Simulation summary

A neutral Sc vacancy in ScNb2O6 (P21/c) (Sc-rich) was studied in r2SCAN, where its unrelaxed formation energy equals 7.18 eV.
Mg2In6Bi (C2/m) was studied in r2SCAN, where its elastic constant (C11) equals 55.5 GPa, its elastic constant (C12) equals 40.7 GPa, its elastic constant (C13) equals 32.8 GPa, its elastic constant (C22) equals 45.0 GPa, its elastic constant (C23) equals 47.3 GPa and its elastic constant (C33) equals 46.7 GPa.
The neutral Pd_Co defect (site 1 of 2) in Fe6Co4PdNi (P2/m) (24-atom cell) was studied in PBEsol, where its density of states within about 0.4 eV of the Fermi level equals 0.988 states/eV per atom, its spin polarisation near the Fermi level equals -65.93 %, its net spin moment of the cell equals 47.26 μB and its largest spin moment on one atom equals 2.790 μB.
BaIn2Br6 (R3) was studied in r2SCAN+rVV10, where its energy above hull equals 21 meV/atom, its cohesive energy equals 3.27 eV/atom and its density equals 4.92 g/cm³.
Within r2SCAN shifted to the HSE06 gap, Ba(O2)2 (C2) is found to have a refractive index at long wavelengths of 1.84, an electronic permittivity of 3.37, a refractive index at 589 nm of 2.05, a birefringence at long wavelengths of 0.218, a birefringence at 589 nm of 0.310 and an onset of direct absorption at 1 per μm of 2.37 eV.
Within r2SCAN, TaMnRuGa (F-43m) is found to have a unscreened plasma energy of free electrons of 3.00 eV, a lowest plasmon of 19.10 eV, a sunlight absorbed by an opaque piece of 48 %, a daylight through a 10 nm film of 20 % and a mean interband ε2 from 800 to 2500 nm of 29.
Mg2In2Ga15 (R-3m) was studied in r2SCAN, where its width of hyperbolic range equals 0.00 eV and its mean interband ε2 from 800 to 2500 nm equals 102.
Within MS1, Zr3Ti2S10 (C2/m) (remark: doubtful: it includes the strain energy of another functional's geometry) is found to have a formation energy of -1.53 eV/atom.
The Lu_Sc defect in ScIrRh6 (Fm-3m) (1 in 4) was studied in BLYP (remark: doubtful: it includes the strain energy of another functional's geometry), where its substitution energy equals 0.56 eV.
Fe2Al (I4/mmm) was studied in r2SCAN, where its computed band gap equals 0.00 eV.
Within PBEsol+DMFT, NbSnS2Se2 (P-6m2) (at 2 GPa) is found to have a largest lasting moment of a d shell in the paramagnet of 0.257 μB, a largest instantaneous moment of a d shell of 1.699 μB and a mass enhancement of the quasiparticles of 1.133.
Within r2SCAN, Ga3N2Sb (Cm) is found to have a volume of 16.3 Å³/atom.
NH6AsO4 (I-42d) was studied in optB88-vdW, where its formation energy equals -0.91 eV/atom. When NH6AsO4 (I-42d) is measured, the formation enthalpy is -251.47 kcal/mol, or -0.90873 eV/atom (298 K).
CsAgZnCl5 (C2/c) was studied in r2SCAN+rVV10, where its formation energy equals -1.36 eV/atom.
Within r2SCAN, LuCr4Al8 (I4/mmm) is found to have a mean Bader basin volume (Lu) of 15.8 Å³, a mean Bader basin volume (Cr) of 16.8 Å³ and a mean Bader basin volume (Al) of 15.6 Å³.
Tb8CrTe13Cl (Cmc21) was studied in r2SCAN+rVV10, where its electrons per atom (filled shells, Tb 5d) equals 2.0, its electrons per atom (filled shells, Cr 3d) equals 4.8, its band centre from the Fermi level (filled shells, Cr 3d) equals -2.20 eV, its electrons per atom (filled shells, Te 5s) equals 1.7, its band centre from the Fermi level (filled shells, Te 5s) equals -11.15 eV and its electrons per atom (filled shells, Te 5p) equals 4.5.
Sc2TiO5 (Cmcm) was studied in r2SCAN+U, where its volume equals 12.5 Å³/atom.
Nb2Hf2GeSi (P4mm) was studied in optB86b-vdW, where its formation energy equals -0.32 eV/atom.
NiTi2O2(PO4)2 (P2_1/c) (at 300 K) was studied in r2SCAN+U, where its lattice thermal conductivity (a) equals 6.3 W/(m K), its lattice thermal conductivity (b) equals 5.8 W/(m K) and its lattice thermal conductivity (c) equals 5.4 W/(m K).
Ba3CoN3 (P6_3/m) was studied in r2SCAN, where its bulk modulus equals 35 GPa.
Within r2SCAN, Mg2RhIrO6 (R3) is found to have a resistivity times mean free path along worst axis of 47.2 ×10⁻¹⁶ Ω m² and a spin polarisation of current of -100 %.
PtS2 (R-3m) was studied in r2SCAN+SOC (remark: The undoped crystal's own electrons and holes change the coefficient by 10 μV/K or more up to 10¹⁹ per cm³ at 900 K, and the second set's often at heavier doping and lower temperature too. Those values, of which some even have their sign reversed, hang on the gap, and on giving electrons and holes the same relaxation time. r2SCAN usually makes a gap too narrow. HSE06 gives these bands a gap of 1.55 eV), where its undoped carriers of each sign (600 K) equals 2.6e+16 per cm³ and its undoped carriers of each sign (900 K) equals 1.2e+18 per cm³.
Within r2SCAN+rVV10, C15H19NO3 (P2_1) is found to have an electrons per atom (filled shells, N 2p) of 3.6 and a band centre from the valence band top (filled shells, N 2p) of -3.75 eV.
Within revPBE0, Ag3RuF7 (Cm) is found to have a net magnetic moment of 0.18 μB/atom.